Simulation summary

At the r2SCAN meta-GGA level, GaSrAsO [R3m] shows a magnetic moment of 0.00 μB per formula unit.
According to r²SCAN0, KBaP3O9·3H2O [P-1] has a magnetic moment of 0.00 μB per formula unit.
At the r²SCAN+rVV10 level, BaCuSi [P63/mmc] shows a magnetic moment of 0.00 μB per formula unit.
At the vdW-DF3-opt2 level, Tb3ThC2 [R-3m] (remark: 4f moments left out) shows a magnetic moment of 0.00 μB per formula unit.